Calculated properties

[GW (G₀W₀@r2SCAN)] AuCN (space group R3m, no. 160): computed lowest direct band-gap energy E_dir = 5.675 eV
[HSE06] YAu₅ (space group F4̄3m, no. 216): min. optical phonon freq. at Γ (imag. as negative) = 17.74 cm-1
[r2SCAN+rVV10] Co₂SeS (space group P2, no. 3): mean net atomic charge of Co from Bader analysis = 0.59 e, mean net atomic charge of Se from Bader analysis = -0.47 e, mean net atomic charge of S from Bader analysis = -0.70 e
[r2SCAN shifted to the HSE06 gap] Ba₂SrMoO₆ (space group P2₁/c, no. 14): RI at 589 nm (along b) = 2.18, principal refractive index at 589 nm (axis inclined 20° to c) = 2.19, index of refraction at 589 nm along a principal axis tilted 15° from a = 2.20